Simulation summary

[r²SCAN+rVV10 with HSE06 band edges] HfS3(001) on top of Bi2Sn2O7(110): valence offset (film less substrate) = -0.08 eV
[r²SCAN] ordered Hf0.5Zr0.5O2 (space group Pc), yttrium–magnesium defect pair (Y_Zr–Mg_Hf), chemically ordered alloy (remark: the host may rearrange around Mg_Hf–Y_Zr(0); the host may rearrange around Mg_Hf(+1); a lower state of Mg_Hf(+1) may be missing): binding energy (positive if they attract) (Mg_Hf(+1) + Y_Zr(-1) → Mg_Hf–Y_Zr(0)) = 0.78 eV